AlMn₂Hf₂ (P4/mbm) by r²SCAN => volume of the conventional unit cell (Z = 2) 174.1 Å³
FeCrGe (Pnma) by r²SCAN => cell volume V 166.0 Å³, number of atoms in the cell 12, volume per atom 13.83 Å³